{"compound": "Rb4Nb9O16", "space_group": "Cm, No. 8", "method": "DFT-r2SCAN", "unit cell volume [Å³]": 819.5, "number of atoms in the cell": 58}
{"compound": "Cs2Be2PtSe4", "space_group": "C2/m, No. 12", "method": "DFT-r2SCAN", "unit cell volume (Z = 2) [Å³]": 464.4}
{"compound": "Sc2FeGa4Sn2", "space_group": "I4/mmm, No. 139", "method": "MACE-MPA-0 (machine-learned potential)", "unit cell volume [Å³]": 348.0, "number of formula units Z": 2}
{"compound": "Hf3Co8Zn", "space_group": "R3m, No. 160", "method": "DFT-r2SCAN", "unit cell volume (hexagonal axes, 36 atoms) [Å³]": 475.6}
{"compound": "MgHg3SeTe2S", "space_group": "Pm", "method": "DFT-PBEsol", "unit cell volume (8 atoms) [Å³]": 241.2}
{"compound": "PtNi3Ge2", "space_group": "P4mm", "method": "DFT-PBEsol", "unit cell volume (6 atoms) [Å³]": 76.78}
{"compound": "lammerite (Cu3(AsO4)2)", "space_group": "P21/c", "method": "r²SCAN+U", "unit cell volume [Å³]": 296.9, "number of formula units Z": 2}
{"compound": "Sc3SbO3", "space_group": "C2/m, No. 12", "method": "DFT-PBEsol", "unit cell volume (28 atoms) [Å³]": 419.4}
{"compound": "PtPd3Si4", "space_group": "Amm2, No. 38", "method": "MACE-MPA-0 (machine-learned potential)", "unit cell volume (Z = 2) [Å³]": 226.9}
{"compound": "FeSO5", "space_group": "P-1, No. 2", "method": "r²SCAN+U", "unit cell volume [Å³]": 249.3, "number of formula units Z": 2}
{"compound": "Zr15SiO32", "space_group": "P1", "method": "DFT-r2SCAN", "unit cell volume [Å³]": 561.1, "number of formula units Z": 1, "volume per atom [Å³]": 11.69}
{"compound": "Hf2Al", "space_group": "I4/mmm, No. 139", "method": "DFT-PBEsol", "unit cell volume [Å³]": 118.1, "number of formula units Z": 2}